First-principles data

With DFT (r2SCAN), we obtain for the Ta-W-Mo compound Ta3W2Mo (Cmmm) (-1% (100) biaxial strain) a distance from tungsten to the furthest atom in its first coordination sphere of 2.814 Å and a strain along the (100) plane normal of 1.189 %.